Calculated properties

Crystal & Space group & Method & Elastic constant C44 [GPa] & Poisson's ratio (Hill average) & Longitudinal speed of sound in a polycrystal [km/s] & Transverse speed of sound in a polycrystal [km/s] & Elastic Debye temperature [K] \\
\hline
Ag2HgGeSe4 & I-42m & GGA-PBEsol & 21.14 & 0.381 & 3.423 & 1.502 & 170.8 \\